Computed values

With r2SCAN+rVV10, we obtain for Sc2Ta3Ge4 in P21/c, #14 a unit cell volume of 310.9 Å³, a number of atoms in the cell of 18 and a volume per atom of 17.27 Å³.
With r2SCAN+rVV10, we obtain for BaCu2Sb4 in Fddd, #70 a unit cell volume (56 atoms) of 1596 Å³ and a volume per atom of 28.50 Å³.
With r²SCAN, we obtain for HfZrAs in P-62m, #189 a unit cell volume (Z = 3) of 174.6 Å³ and a volume per atom of 19.40 Å³.
Calculations on titanium mononitride (TiN) in P-6m2, #187 with GGA-PBEsol yield a unit cell volume of 19.11 Å³, a number of formula units Z of 1 and a volume per atom of 9.556 Å³.
Calculations on InGa2As3 in P3m1, #156 with GGA-PBEsol yield a unit cell volume of 294.3 Å³, a number of atoms in the cell of 12 and a volume per atom of 24.52 Å³.
Calculations on W6NiZn in Pm-3, #200 with GGA-PBEsol yield a unit cell volume of 117.9 Å³ and a number of formula units Z of 1.
With PET-OMAD-S (machine-learned potential), we obtain for Al2B3P4N in R3m, #160 a unit cell volume (hexagonal axes) of 401.7 Å³ and a number of formula units Z of 3.
Calculations on MgSc2In in Cmcm, #63 with r²SCAN yield a unit cell volume (16 atoms) of 358.6 Å³ and a volume per atom of 22.41 Å³.